Crystal  Space group  Theory  Result
CaGa₂Se₄  I422  r2SCAN+rVV10  field gradient Vzz (Ca) 0.50 ×10²¹ V/m²; field gradient's asymmetry (Ca) 0.00; quadrupole coupling size (Ca) 0.495 MHz; highest NQR line (Ca) 0.106 MHz; field gradient Vzz (Ga) 1.41 ×10²¹ V/m²; field gradient's asymmetry (Ga) 0.69
Cu₂MnHfS₄  I4̄2m  r2SCAN  field gradient Vzz (S) -2.10 ×10²¹ V/m²; field gradient's asymmetry (S) 0.45; quadrupole coupling size (S) 3.52 MHz; highest NQR line (S) 1.82 MHz
C₁₄H₁₅NO  P1̄  r2SCAN+rVV10  field gradient Vzz (O) 14.7 ×10²¹ V/m²; field gradient's asymmetry (O) 0.81; quadrupole coupling size (O) 9.11 MHz; highest NQR line (O) 2.49 MHz; field gradient Vzz (N) -8.36 ×10²¹ V/m²; field gradient's asymmetry (N) 0.28
Mn₃Pd₄Ga  I4/mmm  r2SCAN  field gradient Vzz (Pd) 5.04 ×10²¹ V/m²; field gradient's asymmetry (Pd) 0.55; quadrupole coupling size (Pd) 80.5 MHz; highest NQR line (Pd) 22.9 MHz; field gradient Vzz (Ga) -1.16 ×10²¹ V/m²; field gradient's asymmetry (Ga) 0.00
YZr₂Ga₄  I4/mmm  r2SCAN  field gradient Vzz (Ga) -7.08 ×10²¹ V/m²; field gradient's asymmetry (Ga) 0.47; quadrupole coupling size (Ga) 29.3 MHz; highest NQR line (Ga) 15.2 MHz
V₂Ru₅Rh  I4/mmm  r2SCAN  field gradient Vzz (V) 0.94 ×10²¹ V/m²; field gradient's asymmetry (V) 0.43; quadrupole coupling size (V) 1.18 MHz; highest NQR line (V) 0.249 MHz; field gradient Vzz (Rh) -1.88 ×10²¹ V/m²; field gradient's asymmetry (Rh) 0.00
La₂MgPt₃Ge₄  P4̄m2  r2SCAN  field gradient Vzz (La) 5.38 ×10²¹ V/m²; field gradient's asymmetry (La) 0.20; quadrupole coupling size (La) 26.8 MHz; highest NQR line (La) 5.72 MHz; field gradient Vzz (Mg) -0.68 ×10²¹ V/m²; field gradient's asymmetry (Mg) 0.00
Rb3BP2  C2/c  r2SCAN+rVV10  field gradient Vzz (B) -2.92 ×10²¹ V/m²; field gradient's asymmetry (B) 0.01; quadrupole coupling size (B) 2.86 MHz; highest NQR line (B) 1.43 MHz; field gradient Vzz (P) -2.09 ×10²¹ V/m²; field gradient's asymmetry (P) 0.18
Ba2Pt4In3Bi  P-4m2  r2SCAN  field gradient Vzz (Ba) -1.11 ×10²¹ V/m²; field gradient's asymmetry (Ba) 0.44; quadrupole coupling size (Ba) 6.32 MHz; highest NQR line (Ba) 3.26 MHz; field gradient Vzz (Bi) -22.3 ×10²¹ V/m²; field gradient's asymmetry (Bi) 0.00
WCr  Imma  r2SCAN  field gradient Vzz (W) 6.31 ×10²¹ V/m²; field gradient's asymmetry (W) 0.02; field gradient Vzz (Cr) -1.29 ×10²¹ V/m²; field gradient's asymmetry (Cr) 0.06; quadrupole coupling size (Cr) 4.68 MHz; highest NQR line (Cr) 2.34 MHz
MnIn₂CrO₆  P1  r2SCAN+U  field gradient Vzz (Mn) -4.56 ×10²¹ V/m²; field gradient's asymmetry (Mn) 0.19; quadrupole coupling size (Mn) 36.4 MHz; highest NQR line (Mn) 10.8 MHz; field gradient Vzz (Cr) -3.01 ×10²¹ V/m²; field gradient's asymmetry (Cr) 0.06
K₂BaCd₂O₄  C2/m  r2SCAN  field gradient Vzz (K) 3.48 ×10²¹ V/m²; field gradient's asymmetry (K) 0.10; quadrupole coupling size (K) 5.08 MHz; highest NQR line (K) 2.54 MHz; field gradient Vzz (Ba) 12.2 ×10²¹ V/m²; field gradient's asymmetry (Ba) 0.90
Ti₃TaRh₂  P4/mmm  r2SCAN  field gradient Vzz (Ta) 27.9 ×10²¹ V/m²; field gradient's asymmetry (Ta) 0.00; quadrupole coupling size (Ta) 2139 MHz; highest NQR line (Ta) 458 MHz; field gradient Vzz (Rh) -5.76 ×10²¹ V/m²; field gradient's asymmetry (Rh) 0.00
Gd₅O₄(TeO₃)₂I₃  C2/m  r2SCAN  field gradient Vzz (Te) -46.1 ×10²¹ V/m²; field gradient's asymmetry (Te) 0.18
ScHfGa₆  P4/mmm  r2SCAN  field gradient Vzz (Sc) 0.59 ×10²¹ V/m²; field gradient's asymmetry (Sc) 0.00; quadrupole coupling size (Sc) 3.15 MHz; highest NQR line (Sc) 0.675 MHz; field gradient Vzz (Hf) -3.35 ×10²¹ V/m²; field gradient's asymmetry (Hf) 0.00
Rb₂HgHfI₆  R3̄  r2SCAN+rVV10  field gradient Vzz (Rb) 0.49 ×10²¹ V/m²; field gradient's asymmetry (Rb) 0.00; quadrupole coupling size (Rb) 1.58 MHz; highest NQR line (Rb) 0.789 MHz; field gradient Vzz (Hf) 1.91 ×10²¹ V/m²; field gradient's asymmetry (Hf) 0.00
TiRh5Ga2  I4/mmm  r2SCAN  field gradient Vzz (Ti) -0.43 ×10²¹ V/m²; field gradient's asymmetry (Ti) 0.00; quadrupole coupling size (Ti) 2.55 MHz; highest NQR line (Ti) 0.546 MHz; field gradient Vzz (Ga) -3.11 ×10²¹ V/m²; field gradient's asymmetry (Ga) 0.00
SrBi2Ta2O9  Cmc21  r2SCAN+rVV10  field gradient Vzz (Sr) -2.61 ×10²¹ V/m²; field gradient's asymmetry (Sr) 0.50; quadrupole coupling size (Sr) 19.2 MHz; highest NQR line (Sr) 3.14 MHz; field gradient Vzz (Bi) -44.5 ×10²¹ V/m²; field gradient's asymmetry (Bi) 0.36
VCoPt  Cmcm  r2SCAN  field gradient Vzz (V) 1.89 ×10²¹ V/m²; quadrupole coupling size (V) 2.38 MHz; highest NQR line (V) 0.510 MHz; field gradient Vzz (Co) 2.04 ×10²¹ V/m²
C₁₈H₂₈F₆O₆Zn  P1̄  r2SCAN+rVV10  field gradient Vzz (Zn) -4.29 ×10²¹ V/m²; field gradient's asymmetry (Zn) 0.78; quadrupole coupling size (Zn) 12.6 MHz; highest NQR line (Zn) 3.47 MHz
BiMn₂Se₄  Cmcm  r2SCAN  field gradient Vzz (Bi) 16.8 ×10²¹ V/m²; field gradient's asymmetry (Bi) 0.34; quadrupole coupling size (Bi) 171 MHz; highest NQR line (Bi) 28.3 MHz; field gradient Vzz (Mn) -2.51 ×10²¹ V/m²; field gradient's asymmetry (Mn) 0.18
C₁₁H₁₃ClF₃N₃O₄S₃  Cc  r2SCAN+rVV10  field gradient Vzz (Cl) 36.1 ×10²¹ V/m²; field gradient's asymmetry (Cl) 0.14; quadrupole coupling size (Cl) 71.4 MHz; highest NQR line (Cl) 35.8 MHz
Rb₂PbP₂O₇  C2/c  r2SCAN  field gradient Vzz (Rb) -3.37 ×10²¹ V/m²; field gradient's asymmetry (Rb) 0.19; quadrupole coupling size (Rb) 10.9 MHz; highest NQR line (Rb) 5.47 MHz; field gradient Vzz (Pb) 8.58 ×10²¹ V/m²; field gradient's asymmetry (Pb) 0.19
RbKZn₂As₂  P3̄m1  r2SCAN+rVV10  field gradient Vzz (Rb) -5.43 ×10²¹ V/m²; field gradient's asymmetry (Rb) 0.00; quadrupole coupling size (Rb) 17.5 MHz; highest NQR line (Rb) 8.76 MHz; field gradient Vzz (K) -1.33 ×10²¹ V/m²; field gradient's asymmetry (K) 0.00